First-principles data

Co4Al2InGe [Pmmm] was studied in HSEsol (remark: another spin order may be lower), where its total spin moment equals 3.1 μB/formula unit.

RbLiSc₂S₄ [R-3m] was studied in r²SCAN+rVV10, where its magnetic moment equals 0.00 μB per formula unit.

Within DFT (LDA), lacunar spinel Mo₄AlS₈ [F-43m] (remark: doubtful: the smearing may have much effect on the result) is found to have a total spin moment per formula unit of 0.00 μB.

Within DFT-r2SCAN, Be₃N₂ [R-3m] is found to have a net magnetic moment of 0.00 μB per formula unit.

Within DFT-r2SCAN, Lu₂IrAl₃ [P6₃/mmc] is found to have a net magnetic moment of 0.00 μB per formula unit.

Within DFT-r2SCAN, CaFe₂Ga₂C [P4/mmm] is found to have a magnetic moment per formula unit of 0.00 μB.

MnRh3O8 [R-3m] was studied in GAM (remark: doubtful), where its net moment per formula unit equals 0.14 μB.

Within r²SCAN+rVV10, Rb₂ZnSnTe₄ [I-42m] is found to have a magnetic moment per formula unit of 0.00 μB.

Hf2Co2Pt [P4/mbm] was studied in AM05, where its total magnetic moment per formula unit equals 0.51 μ_B.

calcite-type InBO₃ [R-3c] was studied in DFT-r2SCAN, where its net magnetic moment equals 0.00 μB per formula unit.

Within DFT-r2SCAN, LaCo₅H₃ [Amm2] is found to have a total magnetic moment of 8.18 μB/formula unit.

HgZn₃O₄ [I-4m2] was studied in r²SCAN+rVV10, where its net magnetic moment equals 0.00 μB/formula unit.

Within DFT-r2SCAN, Sb2P5O16 [Pc] is found to have a net magnetic moment of 1.00 μB per formula unit.

Within DFT-r2SCAN, MnFeB₃ [Cmcm] is found to have a total spin moment of 0.00 μB per formula unit.

B₁₆Se₁₅S [Cm] was studied in r²SCAN+D4, where its magnetic moment equals 0.00 μB per formula unit.

Sr3SbI3 [Pm-3m] was studied in r²SCAN+rVV10, where its net magnetic moment equals 0.00 μB per formula unit.

BaTeO₃ [P2₁/m] was studied in DFT-HSE06, where its total spin moment per formula unit equals 0.00 μB.

L12 TiIr3 [Pm-3m] was studied in DFT-r2SCAN, where its total magnetic moment per formula unit equals 0.00 μ_B.

TiBiAl₂O₆ [P4/mmm] was studied in DFT-HSE06 (remark: another spin order may be lower), where its magnetic moment equals 1.0 μB/formula unit.

Within r²SCAN+U, Sr₄U₂O₉ [P2₁/c] (remark: the magnetic order is undecided) is found to have a magnetic moment of 1.00 μB/formula unit.

Mg₃FeO₄ [Pm-3m] was studied in r²SCAN+U, where its total magnetic moment per formula unit equals 0.00 μ_B.

Within DFT-r2SCAN, CeFeGe₂ [P2₁/m] (remark: the magnetic order is undecided) is found to have a magnetic moment of 2.65 μB per formula unit.

K₂BaSrAs₂ [P-6m2] was studied in r²SCAN+rVV10, where its magnetic moment per formula unit equals 0.00 μB.

Within DFT-r2SCAN, SmNi₄Sn [Cmmm] (remark: 4f moments left out) is found to have a magnetic moment of 0.00 μB per formula unit.

Within DFT-PBE, Be₇Se₂Br₁₀ [C222] is found to have a net moment per formula unit of 0.00 μB.

Within LDA (VWN), TiAg₃ [Pm-3m] (remark: another spin order may be lower) is found to have a net moment of 1.86 μB/formula unit.

Nb₃BN [R-3] was studied in DFT-r2SCAN, where its total spin moment equals 0.00 μB/formula unit.

Within DFT-r2SCAN, Sr2VO(PO4)2 [Cc] (remark: the magnetic order is undecided) is found to have a magnetic moment of 1.00 μB per formula unit.

Within r²SCAN+rVV10, PbF₂ [P-62c] is found to have a magnetic moment per formula unit of 0.00 μB.

Within DFT-r2SCAN, Ba₂CuO₂(BO₃) [C2/m] is found to have a total spin moment of 0.00 μB/formula unit.

Within r²SCAN+rVV10, Cs₄IBr₃ [P4/mmm] is found to have a magnetic moment of 0.00 μB per formula unit.

Within PBEsol+SOC, MnO [R3m] is found to have a total magnetic moment per formula unit of 0.00 μ_B.